HSE gives the (110) facet of tetragonal Ir5CoAl4 in P4/mmm, tetragonal (slab thickness = 4.2 Å) (remark: doubtful: it includes the strain energy of another functional's geometry) a surface energy of 2.57 J/m².

r2SCAN shifted to the HSE06 gap gives rhombohedral Zn2Ti3O8 in R-3m, rhombohedral an energy at which direct absorption first reaches 1 per micrometre of 3.82 eV, a calculated optical absorption onset relative to E_g of 0.22 eV, an energy at which direct absorption first reaches 10 per micrometre of 4.28 eV, a linear absorption coefficient (direct transitions, 589 nm) of 0.00 per μm and an ideal solar cell efficiency η (thickness L = 0.5 μm, direct absorption) of 0.2 %.

r²SCAN predicts that monoclinic CaGeSiO5 in C2/c, monoclinic has a position of the strongest infrared absorption band of 812 cm-1, a highest infrared intensity among the vibrational modes of 875 km/mol, a total integrated IR intensity of 6152 km/mol and an ω_LO,max of 1022 cm-1.

r²SCAN predicts that tetragonal Hf2Ge in I4/mcm, tetragonal has a net magnetic moment μ of 0.00 Bohr magnetons per atom.

r²SCAN gives orthorhombic Sc2PtAu in Pmc21, orthorhombic a 450 nm reflectance of 43 %, a 550 nm reflectance of 48 %, a 633 nm reflectance of 48 % and a 650 nm reflectance of 48 %.

r²SCAN predicts that monoclinic Yb2Pd6In13 in C2/m, monoclinic has a calculated bandgap energy of 0.00 eV.

r²SCAN gives orthorhombic MgCuAl in Imma, orthorhombic an average Bader volume of Mg of 6.2 Å^3, an average Bader volume of Cu of 23.1 Å^3 and an average Bader volume of Al of 17.4 Å^3.

r²SCAN gives monoclinic YAg3F7 in Cm, monoclinic (remark: elastically unstable) a mass density of 5.45 g/cm^3.